Simulation summary

Task: estimate the r2SCAN meta-GGA result for Pd2 Pt1 Ta1 [I-4m2, No. 119].
Answer: average net Bader charge per Ta atom 1.70 e, average net Bader charge per Pd atom -0.42 e and average net Bader charge per Pt atom -0.86 e